Computed values

Within HSE06 with spin–orbit coupling, p-type conduction in TiAs<sub>2</sub>O<sub>7</sub> (titanium pyroarsenate) (space group C2/c) is found to have a peak thermoelectric power factor per relaxation time at 300 K of 8.5 ×10¹⁰ W/(m K² s) and a peak thermoelectric power factor per relaxation time at 600 K of 13 ×10¹⁰ W/(m K² s).
Within DFT-r2SCAN, CaCu<sub>2</sub>Al (space group P6<sub>3</sub>/mmc) is found to have a rigidity modulus of 34.6 GPa, a tensile modulus of 87.4 GPa, a Poisson ratio of 0.26, a density ρ of 4.20 g/cm³, an incompressibility K of 56.9 GPa and a universal anisotropy index A^U of 2.2.
Within DFT-r2SCAN, GaAl<sub>3</sub>N<sub>4</sub> (space group Pmn2<sub>1</sub>) is found to have a dimensionless Fröhlich parameter α (electrons) of 0.66, a large electron polaron binding energy of 70.9 meV, a Fröhlich polaron mass for electrons of 0.337 m0, a hole Fröhlich coupling constant α of 1.47, a hole Fröhlich polaron binding energy E<sub>pol</sub> of 158.8 meV and an average LO phonon energy of 106 meV.
Within DFT-HSE06, Cd8S6SeTe (space group R3m) is found to have an electron band mass of 0.14 m0.
SrPdZn<sub>2</sub>Si (space group Imm2) was studied in DFT-r2SCAN, where its volume per atom equals 19.3 Å³ per atom.
K<sub>4</sub>SiGeSb<sub>4</sub> (space group I222) was studied in DFT-r2SCAN, where its volume per atom equals 36.8 Å³ per atom.
Ta<sub>2</sub>Nb<sub>2</sub>C<sub>3</sub> (space group C2/m) was studied in DFT-r2SCAN, where its ω<sub>p</sub> equals 4.23 eV, its root mean square (RMS) electron velocity on the Fermi surface equals 4.87 ×10⁵ m/s, its figure of merit ρ<sub>0λ</sub> equals 14.2 ×10⁻¹⁶ Ω m², its lowest Drude plasma frequency equals 4.00 eV, its ω<sub>p</sub>,max equals 4.48 eV and its ρλ along the most favorable axis equals 13.6 ×10⁻¹⁶ Ω m².
Within DFT-PBEsol, ScHfIrCu (space group F-43m) is found to have a D(E) averaged from about 0.2 eV below to about 0.2 eV above E<sub>F</sub> of 0.686 states/eV per atom, a ⟨v<sub>F</sub>⟩ of 4.009 10⁵ m/s, a modulus of rigidity (Hill average) of 51.42 GPa, an aggregate Young's modulus Y (VRH) of 139.4 GPa, a C11 of 203.9 GPa and a C12 of 138.6 GPa.
Within DFT-r2SCAN, a single molybdenum impurity atom in L10 CoPt (remark: it replaces Co) is found to have a solution energy referenced to the solute chemical potential at saturation of 0.46 eV, a solute relaxation volume of 4.3 Å³ per solute atom and a magnetic moment m of the solute of -0.5 μB.
Within DFT-r2SCAN, Ba<sub>2</sub>SrMg<sub>9</sub> (space group R-3m) (remark: metallic, and in good metals electrons carry most of the heat) is found to have a B/G of 2.01, a longitudinal wave velocity of 4.10 km/s, a transverse wave speed c<sub>T</sub> of 2.24 km/s, an average speed of sound of 2.50 km/s, a Debye temperature of 237 K and an amorphous limit of the lattice thermal conductivity of 0.48 W/(m·K).
Within rigid-ion Morse (force field), B3 zinc(II) oxide (under +3.38% shear between [110] and [001]) is found to have a strain energy E<sub>s</sub> of 2.865 meV/atom and a τ<sub>shear</sub> of 2.335 GPa.
Within DFT-PBEsol, Al3PAs2 (space group P63mc) (-3% uniaxial strain along [1-100]) is found to have a lowest optical phonon frequency at Γ (imaginary shown as negative) of 42.92 cm^-1, an isotropic average of the lattice thermal conductivity tensor at 300 K of 36.33 W/(m·K), a lattice thermal conductivity κ<sub>⊥</sub> (normal to c) at 300 K of 40.57 W/(m·K), a phonon thermal conductivity along the c-axis at 300 K of 27.84 W/(m·K) and an average κ<sub>L</sub> at 300 K (isotopically pure) of 36.33 W/(m·K).
Within DFT-PBEsol, Li5AgO4 (space group C2/m) is found to have an electron band mass of 0.96 m0.
Within DFT-r2SCAN, Ba2Zn2Sn (space group Cmmm) is found to have a L* of 72, an a* (CIELAB colour) of 0.00, a b* value of -3 and a colour coordinate C* (CIELAB) of 3.
Ca4OS3 (space group Pmn21) was studied in DFT-r2SCAN, where its volume per atom equals 25.2 Å³ per atom.
Within DFT-r2SCAN, Y6BS5 (space group C2/m) is found to have a real part ε<sub>1</sub> of the complex permittivity for 633 nm light of -0.34 and an absorptive part ε<sub>2</sub> of the complex permittivity for 633 nm light of 5.6.
Within PET-OMat-S (machine-learned potential), Ga<sub>2</sub>Al<sub>2</sub>N<sub>3</sub>Sb (space group P3m1) (5 GPa) (remark: without LO-TO splitting) is found to have a highest Γ-point phonon frequency of 692 cm^-1.
The (001) surface of Sr2InTaO6 (space group I4/m) was studied in DFT-r2SCAN, where its specific surface energy equals 1.28 J m⁻².
La<sub>3</sub>Pt<sub>2</sub>Cu<sub>4</sub> (space group C2/m) was studied in DFT-r2SCAN, where its ω<sub>p</sub> equals 3.84 eV, its root mean square (RMS) electron velocity on the Fermi surface equals 4.12 ×10⁵ m/s, its figure of merit ρ<sub>0λ</sub> equals 15.1 ×10⁻¹⁶ Ω m², its lowest Drude plasma frequency equals 3.40 eV, its ω<sub>p</sub>,max equals 4.08 eV and its ρλ along the most favorable axis equals 13.4 ×10⁻¹⁶ Ω m².
Within r2SCAN+rVV10, Mg2Al2Te5 (space group P-3m1) is found to have a Bader partial charge averaged over Mg sites of 1.64 e, a Bader partial charge averaged over Al sites of 1.96 e and a Bader partial charge averaged over Te sites of -1.44 e.
Cd3ZnO4 (space group Pm) (+3.6% shear strain between [001] and [010]) was studied in DFT-PBEsol, where its lowest optical phonon frequency at Γ (imaginary shown as negative) equals 46.71 cm^-1.
Au<sub>6</sub>Mn<sub>5</sub> (space group Immm) (8 GPa) was studied in SevenNet-l3i5 (machine-learned potential) (remark: doubtful: it relaxed to a cell whose proportions differ from the given one's by over 8%), where its volume per atom equals 16.5 Å³ per atom.
Within DFT-r2SCAN, BaPdAl<sub>4</sub> (space group Cmcm) is found to have a volume per atom of 21.3 Å³ per atom.
Within DFT-r2SCAN, Zr<sub>2</sub>Ag<sub>3</sub>Au<sub>2</sub> (space group Cmmm) is found to have an ω<sub>p</sub> of 4.18 eV, a root mean square (RMS) electron velocity on the Fermi surface of 4.53 ×10⁵ m/s, a figure of merit ρ<sub>0λ</sub> of 13.7 ×10⁻¹⁶ Ω m², a lowest Drude plasma frequency of 2.85 eV, an ω<sub>p</sub>,max of 5.75 eV and a ρλ along the most favorable axis of 7.51 ×10⁻¹⁶ Ω m².